First-principles data

HfMo2C2 (R-3m) by r²SCAN => volume of the conventional unit cell (hexagonal axes, 15 atoms) 185.7 Å³
In₅AgAu₃ (I4̄m2, no. 119) by r²SCAN => unit cell volume (Z = 2) 416.4 Å³, volume per atom 23.13 Å³